DFT results

r2SCAN shifted to the HSE06 gap predicts that YEr2TbN4 (P2/m) (remark: 4f levels left out) has a calculated energy difference ΔE (absorption onset minus band gap) of 0.35 eV, a photon energy at which the direct absorption coefficient reaches 10 μm⁻¹ of 1.45 eV, a direct absorption coefficient at 589 nm of 20 per μm and a theoretical maximum power conversion efficiency of a 0.5 μm thick solar cell from direct absorption of 22.4 %.

r2SCAN+rVV10 shifted to the HSE06 gap predicts that Rb2SiSe4 (C2/m) has a calculated energy difference ΔE (absorption onset minus band gap) of 0.45 eV, a photon energy at which the direct absorption coefficient reaches 10 μm⁻¹ of 3.29 eV, a direct absorption coefficient at 589 nm of 0.00 per μm and a theoretical maximum power conversion efficiency of a 0.5 μm thick solar cell from direct absorption of 4.4 %.

r2SCAN+U shifted to the HSE06 gap gives Ti6CCl12 (P1) a calculated energy difference ΔE (absorption onset minus band gap) of 0.03 eV, a photon energy at which the direct absorption coefficient reaches 10 μm⁻¹ of 2.28 eV, a direct absorption coefficient at 589 nm of 2.8 per μm and a theoretical maximum power conversion efficiency of a 0.5 μm thick solar cell from direct absorption of 21.5 %.

r2SCAN shifted to the HSE06 gap predicts that DyAsTe (Pnma) (remark: 4f levels left out) has a calculated energy difference ΔE (absorption onset minus band gap) of 0.07 eV, a direct absorption coefficient at 589 nm of 31 per μm and a theoretical maximum power conversion efficiency of a 0.5 μm thick solar cell from direct absorption of 15.2 %.

r2SCAN+rVV10 shifted to the HSE06 gap predicts that InScZnTe3 (Pnma) has a calculated energy difference ΔE (absorption onset minus band gap) of 0.44 eV, a photon energy at which the direct absorption coefficient reaches 10 μm⁻¹ of 2.11 eV, a direct absorption coefficient at 589 nm of 9.7 per μm and a theoretical maximum power conversion efficiency of a 0.5 μm thick solar cell from direct absorption of 21.6 %.

r2SCAN shifted to the HSE06 gap predicts that GaIn5S6 (P21/m) has a calculated energy difference ΔE (absorption onset minus band gap) of 0.11 eV, a photon energy at which the direct absorption coefficient reaches 10 μm⁻¹ of 2.89 eV, a direct absorption coefficient at 589 nm of 2.6 per μm and a theoretical maximum power conversion efficiency of a 0.5 μm thick solar cell from direct absorption of 25.6 %.

r2SCAN shifted to the HSE06 gap predicts that CaBi2O4 (R3m) has a calculated energy difference ΔE (absorption onset minus band gap) of 0.62 eV, a photon energy at which the direct absorption coefficient reaches 10 μm⁻¹ of 3.63 eV, a direct absorption coefficient at 589 nm of 0.00 per μm and a theoretical maximum power conversion efficiency of a 0.5 μm thick solar cell from direct absorption of 4.1 %.

r2SCAN+U shifted to the HSE06 gap gives U3InO10 (P-1) a calculated energy difference ΔE (absorption onset minus band gap) of 0.02 eV, a photon energy at which the direct absorption coefficient reaches 10 μm⁻¹ of 4.22 eV, a direct absorption coefficient at 589 nm of 0.00 per μm and a theoretical maximum power conversion efficiency of a 0.5 μm thick solar cell from direct absorption of 2.0 %.

r2SCAN+rVV10 shifted to the HSE06 gap predicts that HfRbSe3 (C2/m) has a calculated energy difference ΔE (absorption onset minus band gap) of 0.42 eV, a photon energy at which the direct absorption coefficient reaches 10 μm⁻¹ of 1.97 eV, a direct absorption coefficient at 589 nm of 6.6 per μm and a theoretical maximum power conversion efficiency of a 0.5 μm thick solar cell from direct absorption of 15.5 %.

r2SCAN shifted to the HSE06 gap gives Ru2Ba3LiO9 (Cmcm) a calculated energy difference ΔE (absorption onset minus band gap) of 0.23 eV, a photon energy at which the direct absorption coefficient reaches 10 μm⁻¹ of 0.88 eV, a direct absorption coefficient at 589 nm of 16 per μm and a theoretical maximum power conversion efficiency of a 0.5 μm thick solar cell from direct absorption of 10.8 %.

r2SCAN+rVV10 shifted to the HSE06 gap predicts that K2NiTiS4 (C2/c) has a calculated energy difference ΔE (absorption onset minus band gap) of 0.07 eV, a photon energy at which the direct absorption coefficient reaches 10 μm⁻¹ of 2.57 eV, a direct absorption coefficient at 589 nm of 0.00 per μm and a theoretical maximum power conversion efficiency of a 0.5 μm thick solar cell from direct absorption of 12.1 %.

r2SCAN shifted to the HSE06 gap gives K3CmO3 (Imma) a calculated energy difference ΔE (absorption onset minus band gap) of 0.19 eV, a direct absorption coefficient at 589 nm of 0.96 per μm and a theoretical maximum power conversion efficiency of a 0.5 μm thick solar cell from direct absorption of 16.1 %.

r2SCAN shifted to the HSE06 gap+SOC predicts that Bi2SrBa2 (P-3m1) has a calculated energy difference ΔE (absorption onset minus band gap) of 0.33 eV, a photon energy at which the direct absorption coefficient reaches 10 μm⁻¹ of 1.28 eV, a direct absorption coefficient at 589 nm of 31 per μm and a theoretical maximum power conversion efficiency of a 0.5 μm thick solar cell from direct absorption of 8.2 %.

r2SCAN+rVV10 shifted to the HSE06 gap predicts that CuP4Se3Cl (P21/c) has a calculated energy difference ΔE (absorption onset minus band gap) of 0.07 eV, a photon energy at which the direct absorption coefficient reaches 10 μm⁻¹ of 3.07 eV, a direct absorption coefficient at 589 nm of 0.00 per μm and a theoretical maximum power conversion efficiency of a 0.5 μm thick solar cell from direct absorption of 11.1 %.

r2SCAN shifted to the HSE06 gap gives TiInCoS3 (P21/m) a calculated energy difference ΔE (absorption onset minus band gap) of 0.07 eV, a photon energy at which the direct absorption coefficient reaches 10 μm⁻¹ of 1.68 eV, a direct absorption coefficient at 589 nm of 27 per μm and a theoretical maximum power conversion efficiency of a 0.5 μm thick solar cell from direct absorption of 30.6 %.

r2SCAN+rVV10 shifted to the HSE06 gap gives Tl4CeS4 (C2/m) a calculated energy difference ΔE (absorption onset minus band gap) of 0.50 eV, a photon energy at which the direct absorption coefficient reaches 10 μm⁻¹ of 2.48 eV, a direct absorption coefficient at 589 nm of 2.8 per μm and a theoretical maximum power conversion efficiency of a 0.5 μm thick solar cell from direct absorption of 17.9 %.

r2SCAN shifted to the HSE06 gap predicts that OsRb2F6 (P-3m1) has a calculated energy difference ΔE (absorption onset minus band gap) of 1.43 eV, a photon energy at which the direct absorption coefficient reaches 10 μm⁻¹ of 6.91 eV, a direct absorption coefficient at 589 nm of 0.00 per μm and a theoretical maximum power conversion efficiency of a 0.5 μm thick solar cell from direct absorption of 1.2 %.

r2SCAN+rVV10 shifted to the HSE06 gap predicts that Tl2O (R-3m) has a calculated energy difference ΔE (absorption onset minus band gap) of 0.13 eV, a photon energy at which the direct absorption coefficient reaches 10 μm⁻¹ of 1.18 eV, a direct absorption coefficient at 589 nm of 28 per μm and a theoretical maximum power conversion efficiency of a 0.5 μm thick solar cell from direct absorption of 28.3 %.

r2SCAN+rVV10 shifted to the HSE06 gap gives ordered W0.5Mo0.5Te1.5Se0.5 (P3m1) a calculated energy difference ΔE (absorption onset minus band gap) of 0.95 eV, a photon energy at which the direct absorption coefficient reaches 10 μm⁻¹ of 1.64 eV, a direct absorption coefficient at 589 nm of 31 per μm and a theoretical maximum power conversion efficiency of a 0.5 μm thick solar cell from direct absorption of 3.6 %.

r2SCAN+rVV10 shifted to the HSE06 gap predicts that OsAg2BaCl8 (P-1) has a calculated energy difference ΔE (absorption onset minus band gap) of 0.05 eV, a photon energy at which the direct absorption coefficient reaches 10 μm⁻¹ of 1.60 eV, a direct absorption coefficient at 589 nm of 21 per μm and a theoretical maximum power conversion efficiency of a 0.5 μm thick solar cell from direct absorption of 26.3 %.

r2SCAN+U shifted to the HSE06 gap predicts that CuFeP2O8 (P21/m) has a calculated energy difference ΔE (absorption onset minus band gap) of 0.00 eV, a photon energy at which the direct absorption coefficient reaches 10 μm⁻¹ of 1.67 eV, a direct absorption coefficient at 589 nm of 9.3 per μm and a theoretical maximum power conversion efficiency of a 0.5 μm thick solar cell from direct absorption of 32.9 %.

r2SCAN+rVV10 shifted to the HSE06 gap predicts that GeNb2Se4 (P21/c) has a calculated energy difference ΔE (absorption onset minus band gap) of 0.12 eV, a photon energy at which the direct absorption coefficient reaches 10 μm⁻¹ of 0.80 eV, a direct absorption coefficient at 589 nm of 17 per μm and a theoretical maximum power conversion efficiency of a 0.5 μm thick solar cell from direct absorption of 2.0 %.

r2SCAN+rVV10 shifted to the HSE06 gap predicts that KSO2Br (Pmmn) has a calculated energy difference ΔE (absorption onset minus band gap) of 0.01 eV, a photon energy at which the direct absorption coefficient reaches 10 μm⁻¹ of 2.70 eV, a direct absorption coefficient at 589 nm of 0.00 per μm and a theoretical maximum power conversion efficiency of a 0.5 μm thick solar cell from direct absorption of 8.8 %.

r2SCAN+rVV10 shifted to the HSE06 gap predicts that CuGd2CsTeS3 (Cmcm) has a calculated energy difference ΔE (absorption onset minus band gap) of 0.63 eV, a photon energy at which the direct absorption coefficient reaches 10 μm⁻¹ of 3.13 eV, a direct absorption coefficient at 589 nm of 0.00 per μm and a theoretical maximum power conversion efficiency of a 0.5 μm thick solar cell from direct absorption of 7.3 %.